Calculated properties

When Zr2Cl (space group R-3m) is calculated with r²SCAN+rVV10, the total spin moment is 0.00 μB per formula unit. We ran r²SCAN0 on alpha-quartz silicon(IV) oxide (space group P3221) and found that its total spin moment is 0.00 μB per formula unit. We ran PBE on Co3Fe3As2S (space group P-62m) and found that its total spin moment is 5.96 μB per formula unit. We ran HSEsol on Bi2Cl (space group Pnma) and found that its total spin moment is 0.00 μB per formula unit. When half-Heusler zirconium nickel stannide is calculated with r²SCAN+rVV10, the total spin moment is 0.00 μB per formula unit. When SnMoZr (space group I4/mmm) is calculated with r2SCAN, the total spin moment is 0.00 μB per formula unit. When ScCe2I6 (space group C2/m) is calculated with r²SCAN+rVV10, the total spin moment is 5.00 μB per formula unit. When Bi2Sn2Sr (space group R-3m) is calculated with r2SCAN, the total spin moment is 0.00 μB per formula unit. We ran B3LYP on Li2Ti3Pd2AgInAl2 (space group Imm2) and found that its total spin moment is 0.00 μB per formula unit. When ZnCu2Pt3H2 (space group P-3m1) is calculated with r2SCAN, the total spin moment is 0.00 μB per formula unit. We ran r2SCAN on Zr3N (space group P6322) and found that its total spin moment is 0.00 μB per formula unit. We ran HSE06 on ScLiS2 (space group R-3m) and found that its total spin moment is 0.00 μB per formula unit. When Zn5Nd6 (space group I4/mmm) is calculated with r2SCAN (remark: 4f moments left out; the magnetic order is undecided), the total spin moment is 0.70 μB per formula unit. We ran r2SCAN on Sc3AsSe (space group P21/m) and found that its total spin moment is 0.00 μB per formula unit. We ran r²SCAN+rVV10 on La2CsBr4Cl (space group I4/mcm) and found that its total spin moment is 0.00 μB per formula unit. We ran r²SCAN+rVV10 on PtHg2I6 (space group P21/c) and found that its total spin moment is 0.00 μB per formula unit. When GaPt3Er4 (space group Pmm2) is calculated with r2SCAN (remark: 4f moments left out), the total spin moment is 0.00 μB per formula unit. We ran PBE on Al8EuLa (space group Cmmm) (remark: another spin order may be lower) and found that its total spin moment is 6.96 μB per formula unit. When manganese silicon nitride (MnSiN2) (space group Cm) is calculated with PBEsol, the total spin moment is 0.00 μB per formula unit. We ran r2SCAN on Zn9ZrSc2 (space group R-3m) and found that its total spin moment is 0.00 μB per formula unit. When Ba3Ti2O7 (space group Fmm2) is calculated with r2SCAN, the total spin moment is 0.00 μB per formula unit. We ran r²SCAN+rVV10 on KSc2InSe4 (space group P2/m) and found that its total spin moment is 0.00 μB per formula unit. When Co4Ti3Al (space group Im-3m) is calculated with r²SCAN+rVV10 (remark: another spin order may be lower), the total spin moment is 2.91 μB per formula unit. We ran r2SCAN on Ra2YbTaO6 (space group Fm-3m) and found that its total spin moment is 1.0 μB per formula unit. We ran r2SCAN on zirconium silicon selenide (ZrSiSe) (space group P4/nmm) and found that its total spin moment is 0.00 μB per formula unit. When Tl2ReO2F4 (space group C2/m) is calculated with r²SCAN+rVV10, the total spin moment is 0.00 μB per formula unit. We ran r²SCAN+rVV10 on HfRhCu2 (space group I4/mmm) and found that its total spin moment is 0.00 μB per formula unit. When CuGePSe (space group R3m) is calculated with r2SCAN, the total spin moment is 0.00 μB per formula unit. When ThSiO4 (space group P21/c) is calculated with HSE06, the total spin moment is 0.00 μB per formula unit. When Pr3Ta2N6 (space group I4/mmm) is calculated with r2SCAN (remark: 4f moments left out), the total spin moment is 0.00 μB per formula unit. We ran r²SCAN+U+rVV10 on RbVBr3 (space group P63/mmc) and found that its total spin moment is 0.00 μB per formula unit. We ran r2SCAN on Ga5FeOs4 (space group P4/mmm) (remark: another spin order may be lower) and found that its total spin moment is 2.18 μB per formula unit.